First-principles data

| formula | space group | case | theory | remark | result |
|---|---|---|---|---|---|
| CrBa3N3 | P6_3/m, no. 176 | positive charge carriers (holes) | HSE06 + spin-orbit coupling | - | highest power factor over relaxation time (300 K) 0.017 ×10¹⁰ W/(m K² s) |
| In0.5Hf0.24Zn0.14Sn0.12Ox glass | - | - | DFT-r2SCAN | a learned potential made the glass | static dielectric constant 17.608 |